Computed values

Formula & Symmetry & Case & Method & Remark & Result \\
\hline
AgCuHgSnS$_{4}$ & I$\bar{4}$, No. 82 & holes & r2SCAN + spin-orbit coupling & The undoped crystal's own electrons and holes change the coefficient by 10 μV/K or more up to 10¹⁹ per cm³ at 300 K, up to 10²⁰ at 600 K and up to 10²⁰ at 900 K, and the second set's often at heavier doping and lower temperature too. Those values, of which some even have their sign reversed, hang on the gap, and on giving electrons and holes the same relaxation time. r2SCAN usually makes a gap too narrow. HSE06 gives these bands a gap of 0.72 eV & thermoelectric power at 300 K and a carrier density of 1e+18 cm⁻³ -47 μV/K; thermoelectric power at 300 K and a carrier density of 1e+19 cm⁻³ 194 μV/K; thermoelectric power at 300 K and a carrier density of 1e+20 cm⁻³ 208 μV/K; thermoelectric power at 300 K and a carrier density of 1e+21 cm⁻³ 74 μV/K \\
wadeite (K$_{2}$ZrSi$_{3}$O$_{9}$) & - & holes & r2SCAN + spin-orbit coupling & The holes are so heavy that they may hop rather than move in bands, which the calculation assumes & thermoelectric power at 300 K and a carrier density of 1e+18 cm⁻³ 768 μV/K; thermoelectric power at 300 K and a carrier density of 1e+19 cm⁻³ 570 μV/K; thermoelectric power at 300 K and a carrier density of 1e+20 cm⁻³ 372 μV/K; thermoelectric power at 300 K and a carrier density of 1e+21 cm⁻³ 180 μV/K \\
diaspore (AlO(OH)) & Pnma & electrons & r2SCAN + spin-orbit coupling & - & thermoelectric power at 300 K and a carrier density of 1e+18 cm⁻³ -379 μV/K; thermoelectric power at 300 K and a carrier density of 1e+19 cm⁻³ -190 μV/K; thermoelectric power at 300 K and a carrier density of 1e+20 cm⁻³ -57 μV/K \\
RbCd(CO$_{3}$)F & P$\bar{6}$m2, No. 187 & holes & HSE06 + spin-orbit coupling & The holes are so heavy that they may hop rather than move in bands, which the calculation assumes & thermoelectric power at 300 K and a carrier density of 1e+18 cm⁻³ 774 μV/K; thermoelectric power at 300 K and a carrier density of 1e+19 cm⁻³ 576 μV/K; thermoelectric power at 300 K and a carrier density of 1e+20 cm⁻³ 378 μV/K; thermoelectric power at 300 K and a carrier density of 1e+21 cm⁻³ 191 μV/K \\
CdSe & P63mc & electrons & r2SCAN + spin-orbit coupling & - & thermoelectric power at 300 K and a carrier density of 1e+18 cm⁻³ -205 μV/K; thermoelectric power at 300 K and a carrier density of 1e+19 cm⁻³ -68 μV/K \\
Ca2ZnSbN & P4/mmm & holes & HSE06 + spin-orbit coupling & - & thermoelectric power at 300 K and a carrier density of 1e+18 cm⁻³ 15 μV/K; thermoelectric power at 300 K and a carrier density of 1e+19 cm⁻³ 15 μV/K; thermoelectric power at 300 K and a carrier density of 1e+20 cm⁻³ 16 μV/K; thermoelectric power at 300 K and a carrier density of 1e+21 cm⁻³ 17 μV/K \\
cubic perovskite RbCdF$_{3}$ & - & electrons in the conduction band & r2SCAN + spin-orbit coupling & - & thermoelectric power at 300 K and a carrier density of 1e+18 cm⁻³ -390 μV/K; thermoelectric power at 300 K and a carrier density of 1e+19 cm⁻³ -201 μV/K; thermoelectric power at 300 K and a carrier density of 1e+20 cm⁻³ -62 μV/K \\
Ga$_{2}$TeS$_{2}$ & I4$_{1}$md, No. 109 & electrons in the conduction band & r2SCAN + spin-orbit coupling & - & thermoelectric power at 300 K and a carrier density of 1e+18 cm⁻³ -514 μV/K; thermoelectric power at 300 K and a carrier density of 1e+19 cm⁻³ -319 μV/K; thermoelectric power at 300 K and a carrier density of 1e+20 cm⁻³ -149 μV/K; thermoelectric power at 300 K and a carrier density of 1e+21 cm⁻³ -49 μV/K \\
Sr$_{2}$CaAs$_{2}$ & Ibam, No. 72 & holes & r2SCAN + spin-orbit coupling & - & thermoelectric power at 300 K and a carrier density of 1e+18 cm⁻³ 480 μV/K; thermoelectric power at 300 K and a carrier density of 1e+19 cm⁻³ 286 μV/K; thermoelectric power at 300 K and a carrier density of 1e+20 cm⁻³ 123 μV/K; thermoelectric power at 300 K and a carrier density of 1e+21 cm⁻³ 59 μV/K \\
Ba$_{3}$Lu$_{4}$O$_{9}$ & R32, No. 155 & electrons in the conduction band & HSE06 + spin-orbit coupling & - & thermoelectric power at 300 K and a carrier density of 1e+18 cm⁻³ -435 μV/K; thermoelectric power at 300 K and a carrier density of 1e+19 cm⁻³ -246 μV/K; thermoelectric power at 300 K and a carrier density of 1e+20 cm⁻³ -121 μV/K; thermoelectric power at 300 K and a carrier density of 1e+21 cm⁻³ -88 μV/K \\
ZrRh$_{3}$B & Pm$\bar{3}$m, No. 221 & holes & HSE06 + spin-orbit coupling & - & thermoelectric power at 300 K and a carrier density of 1e+18 cm⁻³ -11 μV/K; thermoelectric power at 300 K and a carrier density of 1e+19 cm⁻³ -11 μV/K; thermoelectric power at 300 K and a carrier density of 1e+20 cm⁻³ 5 μV/K; thermoelectric power at 300 K and a carrier density of 1e+21 cm⁻³ 49 μV/K \\
Mg$_{3}$ZnO$_{4}$ & Pmmm, No. 47 & holes & r2SCAN + spin-orbit coupling & - & thermoelectric power at 300 K and a carrier density of 1e+18 cm⁻³ 640 μV/K; thermoelectric power at 300 K and a carrier density of 1e+19 cm⁻³ 442 μV/K; thermoelectric power at 300 K and a carrier density of 1e+20 cm⁻³ 250 μV/K; thermoelectric power at 300 K and a carrier density of 1e+21 cm⁻³ 96 μV/K \\
L11 AgSbTe$_{2}$ & - & holes & HSE06 + spin-orbit coupling & - & thermoelectric power at 300 K and a carrier density of 1e+18 cm⁻³ 25 μV/K; thermoelectric power at 300 K and a carrier density of 1e+19 cm⁻³ 27 μV/K; thermoelectric power at 300 K and a carrier density of 1e+20 cm⁻³ 39 μV/K; thermoelectric power at 300 K and a carrier density of 1e+21 cm⁻³ 45 μV/K \\
Sr$_{5}$OS$_{4}$ & I4, No. 79 & holes & HSE06 + spin-orbit coupling & - & thermoelectric power at 300 K and a carrier density of 1e+18 cm⁻³ 542 μV/K; thermoelectric power at 300 K and a carrier density of 1e+19 cm⁻³ 348 μV/K; thermoelectric power at 300 K and a carrier density of 1e+20 cm⁻³ 179 μV/K; thermoelectric power at 300 K and a carrier density of 1e+21 cm⁻³ 76 μV/K \\
Ba$_{5}$SrTe$_{6}$ & C2/m, No. 12 & holes & r2SCAN + spin-orbit coupling & - & thermoelectric power at 300 K and a carrier density of 1e+18 cm⁻³ 482 μV/K; thermoelectric power at 300 K and a carrier density of 1e+19 cm⁻³ 287 μV/K; thermoelectric power at 300 K and a carrier density of 1e+20 cm⁻³ 117 μV/K; thermoelectric power at 300 K and a carrier density of 1e+21 cm⁻³ 42 μV/K \\
Cu2InBS4 & I-4 & holes & r2SCAN + spin-orbit coupling & - & thermoelectric power at 300 K and a carrier density of 1e+18 cm⁻³ 728 μV/K; thermoelectric power at 300 K and a carrier density of 1e+19 cm⁻³ 530 μV/K; thermoelectric power at 300 K and a carrier density of 1e+20 cm⁻³ 333 μV/K; thermoelectric power at 300 K and a carrier density of 1e+21 cm⁻³ 149 μV/K \\
Al$_{2}$SeO$_{6}$ & Pnnm, No. 58 & electrons in the conduction band & HSE06 + spin-orbit coupling & - & thermoelectric power at 300 K and a carrier density of 1e+18 cm⁻³ -443 μV/K; thermoelectric power at 300 K and a carrier density of 1e+19 cm⁻³ -250 μV/K; thermoelectric power at 300 K and a carrier density of 1e+20 cm⁻³ -90 μV/K; thermoelectric power at 300 K and a carrier density of 1e+21 cm⁻³ -73 μV/K \\
Hf2TlC & P63/mmc & electrons & r2SCAN + spin-orbit coupling & The undoped crystal's own electrons and holes change the coefficient by 10 μV/K or more up to 10²¹ per cm³ at 300 K, up to 10²¹ at 600 K and up to 10²¹ at 900 K, and the second set's often at heavier doping and lower temperature too. Those values, of which some even have their sign reversed, hang on the overlap, and on giving electrons and holes the same relaxation time. r2SCAN can close a real gap. HSE06 gives these bands no gap & thermoelectric power at 300 K and a carrier density of 1e+18 cm⁻³ 7 μV/K; thermoelectric power at 300 K and a carrier density of 1e+19 cm⁻³ 7 μV/K; thermoelectric power at 300 K and a carrier density of 1e+20 cm⁻³ 7 μV/K; thermoelectric power at 300 K and a carrier density of 1e+21 cm⁻³ 4 μV/K \\
Sr$_{2}$ScNbO$_{6}$ & C2/m, No. 12 & electrons in the conduction band & HSE06 + spin-orbit coupling & - & thermoelectric power at 300 K and a carrier density of 1e+18 cm⁻³ -543 μV/K; thermoelectric power at 300 K and a carrier density of 1e+19 cm⁻³ -348 μV/K; thermoelectric power at 300 K and a carrier density of 1e+20 cm⁻³ -179 μV/K; thermoelectric power at 300 K and a carrier density of 1e+21 cm⁻³ -87 μV/K \\
Lu$_{3}$BC$_{3}$ & Cmcm, No. 63 & electrons in the conduction band & r2SCAN + spin-orbit coupling & The undoped crystal's own electrons and holes change the coefficient by 10 μV/K or more up to 10²¹ per cm³ at 300 K, up to 10²¹ at 600 K and up to 10²¹ at 900 K, and the second set's often at heavier doping and lower temperature too. Those values hang on the overlap, and on giving electrons and holes the same relaxation time. r2SCAN can close a real gap & thermoelectric power at 300 K and a carrier density of 1e+18 cm⁻³ -4 μV/K; thermoelectric power at 300 K and a carrier density of 1e+20 cm⁻³ -5 μV/K; thermoelectric power at 300 K and a carrier density of 1e+21 cm⁻³ -4 μV/K \\
CaSn(AsO$_{4}$)$_{2}$ & C2/m, No. 12 & electrons in the conduction band & r2SCAN + spin-orbit coupling & - & thermoelectric power at 300 K and a carrier density of 1e+18 cm⁻³ -395 μV/K; thermoelectric power at 300 K and a carrier density of 1e+19 cm⁻³ -206 μV/K; thermoelectric power at 300 K and a carrier density of 1e+20 cm⁻³ -65 μV/K \\
CdSbS2Br & C2/m & electrons & HSE06 + spin-orbit coupling & - & thermoelectric power at 300 K and a carrier density of 1e+18 cm⁻³ -510 μV/K; thermoelectric power at 300 K and a carrier density of 1e+19 cm⁻³ -315 μV/K; thermoelectric power at 300 K and a carrier density of 1e+20 cm⁻³ -144 μV/K; thermoelectric power at 300 K and a carrier density of 1e+21 cm⁻³ -14 μV/K \\
SrCrO$_{4}$ & I4$_{1}$/a, No. 88 & electrons in the conduction band & r2SCAN + spin-orbit coupling & - & thermoelectric power at 300 K and a carrier density of 1e+18 cm⁻³ -627 μV/K; thermoelectric power at 300 K and a carrier density of 1e+19 cm⁻³ -430 μV/K; thermoelectric power at 300 K and a carrier density of 1e+20 cm⁻³ -242 μV/K; thermoelectric power at 300 K and a carrier density of 1e+21 cm⁻³ -112 μV/K \\
B2 TiRu & Pm$\bar{3}$m, No. 221 & electrons in the conduction band & HSE06 + spin-orbit coupling & - & thermoelectric power at 300 K and a carrier density of 1e+18 cm⁻³ 1 μV/K; thermoelectric power at 300 K and a carrier density of 1e+19 cm⁻³ 1 μV/K; thermoelectric power at 300 K and a carrier density of 1e+20 cm⁻³ 1 μV/K; thermoelectric power at 300 K and a carrier density of 1e+21 cm⁻³ 0 μV/K \\
YS$_{2}$ & C2/m, No. 12 & holes & r2SCAN + spin-orbit coupling & - & thermoelectric power at 300 K and a carrier density of 1e+18 cm⁻³ 620 μV/K; thermoelectric power at 300 K and a carrier density of 1e+19 cm⁻³ 422 μV/K; thermoelectric power at 300 K and a carrier density of 1e+20 cm⁻³ 230 μV/K; thermoelectric power at 300 K and a carrier density of 1e+21 cm⁻³ 84 μV/K \\
ZnSnAsP & I2$_{1}$2$_{1}$2$_{1}$, No. 24 & electrons in the conduction band & HSE06 + spin-orbit coupling & - & thermoelectric power at 300 K and a carrier density of 1e+18 cm⁻³ -179 μV/K; thermoelectric power at 300 K and a carrier density of 1e+19 cm⁻³ -57 μV/K; thermoelectric power at 300 K and a carrier density of 1e+20 cm⁻³ -73 μV/K \\
YScO$_{3}$ & Ibca, No. 73 & electrons in the conduction band & r2SCAN + spin-orbit coupling & - & thermoelectric power at 300 K and a carrier density of 1e+18 cm⁻³ -474 μV/K; thermoelectric power at 300 K and a carrier density of 1e+19 cm⁻³ -280 μV/K; thermoelectric power at 300 K and a carrier density of 1e+20 cm⁻³ -113 μV/K; thermoelectric power at 300 K and a carrier density of 1e+21 cm⁻³ -40 μV/K \\
Cu2ZnTiS4 & I-42m, #121 & hole carriers & r2SCAN + spin-orbit coupling & The undoped crystal's own electrons and holes change the coefficient by 10 μV/K or more up to 10¹⁸ per cm³ at 600 K and up to 10¹⁹ at 900 K, and the second set's often at heavier doping and lower temperature too. Those values, of which some even have their sign reversed, hang on the gap, and on giving electrons and holes the same relaxation time. r2SCAN usually makes a gap too narrow. HSE06 gives these bands a gap of 1.64 eV & thermoelectric power at 300 K and a carrier density of 1e+18 cm⁻³ 688 μV/K; thermoelectric power at 300 K and a carrier density of 1e+19 cm⁻³ 490 μV/K; thermoelectric power at 300 K and a carrier density of 1e+20 cm⁻³ 298 μV/K; thermoelectric power at 300 K and a carrier density of 1e+21 cm⁻³ 135 μV/K \\
Ag$_{2}$GaAlO$_{4}$ & I$\bar{4}$, No. 82 & electrons in the conduction band & HSE06 + spin-orbit coupling & - & thermoelectric power at 300 K and a carrier density of 1e+18 cm⁻³ -352 μV/K; thermoelectric power at 300 K and a carrier density of 1e+19 cm⁻³ -168 μV/K; thermoelectric power at 300 K and a carrier density of 1e+20 cm⁻³ -47 μV/K \\
MgZnTe$_{2}$ & I$\bar{4}$2d, No. 122 & holes & HSE06 + spin-orbit coupling & - & thermoelectric power at 300 K and a carrier density of 1e+18 cm⁻³ 496 μV/K; thermoelectric power at 300 K and a carrier density of 1e+19 cm⁻³ 301 μV/K; thermoelectric power at 300 K and a carrier density of 1e+20 cm⁻³ 127 μV/K; thermoelectric power at 300 K and a carrier density of 1e+21 cm⁻³ 36 μV/K \\
Cd$_{2}$GeSiP$_{4}$ & I$\bar{4}$, No. 82 & holes & r2SCAN + spin-orbit coupling & - & thermoelectric power at 300 K and a carrier density of 1e+18 cm⁻³ 429 μV/K; thermoelectric power at 300 K and a carrier density of 1e+19 cm⁻³ 254 μV/K; thermoelectric power at 300 K and a carrier density of 1e+20 cm⁻³ 144 μV/K; thermoelectric power at 300 K and a carrier density of 1e+21 cm⁻³ 68 μV/K \\
Ag2AuAlF6 & C2/m & holes & r2SCAN + spin-orbit coupling & - & thermoelectric power at 300 K and a carrier density of 1e+18 cm⁻³ 755 μV/K; thermoelectric power at 300 K and a carrier density of 1e+19 cm⁻³ 557 μV/K; thermoelectric power at 300 K and a carrier density of 1e+20 cm⁻³ 361 μV/K; thermoelectric power at 300 K and a carrier density of 1e+21 cm⁻³ 182 μV/K \\